Computed values

According to r2SCAN with independent particles and HSE06's gap, ReW5TaS22 (P1, no. 1) has a difference in optical absorption threshold between polarizations of 0.36 eV, an ion-clamped dielectric constant within the independent-particle approximation (IPA) of 8.29, a maximum theoretical power conversion efficiency (PCE) of a solar absorber layer 500 nm thick of 11.9 % and an α(589 nm) of 0.00 per μm.